First-principles data

compound & symmetry & method & result \\
\hline
SrLaCr2O6 & P1 & r²SCAN+U & unit cell volume 114.3 Å³; number of formula units Z 1 \\
AgRuF$_6$ & R-3, #148 & r2SCAN meta-GGA & unit cell volume (hexagonal axes, Z = 3) 345.4 Å³; volume per atom 14.39 Å³ \\
AlGa$_2$AsSe$_3$ & Cm, #8 & HSE06 hybrid DFT & unit cell volume (14 atoms) 346.8 Å³; volume per atom 24.77 Å³ \\
RuW & Imma, #74 & PET-OMat-S (machine-learned potential) & unit-cell volume (8 atoms) 123.0 Å³ \\